[DFT-r2SCAN] hexagonal ZrTiMn3Si (P63mc): density = 6.25 g/cm³, cohesive energy = 4.50 eV/atom, total density of states (TDOS) at EF = 0.59 per eV per atom
[DFT-r2SCAN] La2Ni2Ge (C2/c): lightness (L*) = 78, a* (CIELAB colour) = 1, colour coordinate b* = -2, C* value in CIELAB color space = 2
[DFT-r2SCAN] Sr2LaAu3 (Cmmm): K0 = 49 GPa
[DFT-r2SCAN] trigonal SrZn2F6 (P-31m): r2SCAN Boltzmann-transport lattice thermal conductivity κl along the best-conducting direction at 300 K = 3.63 W/mK
[r2SCAN with HSE06 band edges] cubic ordered Mg0.75Zn0.25O (P-43m), oxygen vacancy (remark: further charges may be stable): ZPL energy for electron capture by the +2 charge state = 2.39 eV, dFC (electron capture, initial charge state +2) = 1.07 eV, average phonon energy for electron capture in charge state +2 = 41 meV, lower limit of the Huang-Rhys parameter for electron capture at q = +2 = 26.4, classical NMP barrier (e⁻ capture, initial charge state +2) = 0.41 eV, luminescence band maximum for radiative capture of an electron by the defect with charge +2 = 1.32 eV
[DFT-PBEsol] tetragonal LuCoGa5 (P4/mmm): average DOS within approximately ±0.2 eV of the Fermi level = 0.285 states/eV per atom
[SOGGA] TiZr2S2Se4 (P3m1), at 0.5 GPa: calculated band gap = 0.00 eV
[DFT-HSE06] monoclinic CsNaCd3O4 (Cm): calculated minimum direct band gap = 1.97 eV, calculated SOC-corrected band gap = 1.97 eV
[PET-MAD-S 1.6 (machine-learned potential)] monoclinic Zr2P2O (C2/m), (100)-plane biaxial strain: -2% (remark: without LO-TO splitting): maximum zone-center phonon frequency (no LO-TO splitting) = 587 1/cm
[DFT-r2SCAN] tetragonal Y5Al2Sb (I4/mcm), (110) face, Y2Sb2 termination above 2 Y: vacuum work function = 3.02 eV
[r2SCAN+rVV10] orthorhombic LaGeSb (Cmcm): optical reflectivity R at 450 nm = 45 %, optical reflectivity R at 550 nm = 48 %, optical reflectivity R at 633 nm = 47 %, optical reflectivity R at 650 nm = 48 %
[r2SCAN+rVV10] orthorhombic K2CuMgCl5 (Cmc21): distance to the convex hull = 21 meV/atom, cohesive energy = 3.50 eV/atom, density = 2.67 g/cm³